Calculated properties

- NbCu2Zn3 (P4/mmm, #123): DFT-r2SCAN (remark: metallic, and in good metals electrons carry most of the heat) electronic contribution to the thermal conductivity at 300 K (Wiedemann–Franz law) 67 W/m-K, ratio of bulk modulus to shear modulus 2.33, longitudinal sound velocity 5.16 km s⁻¹, transverse sound velocity 2.70 km s⁻¹, mean sound velocity vm 3.02 km s⁻¹, Debye temperature 377 K, minimum lattice thermal conductivity κ_min 1.0 W/m-K